DFT results

1. Sr<sub>2</sub>BN<sub>2</sub>F (Pnma, No. 62): r2SCAN formation energy -2.0 eV/atom
2. FeIr<sub>5</sub>Al<sub>6</sub> (Cmmm, No. 65): r2SCAN formation energy -0.9 eV/atom